LuPt2Te6 (space group P-3m1) was studied in r²SCAN, where its unit cell volume (Z = 1) equals 250.3 Å³ and its volume per atom equals 27.81 Å³.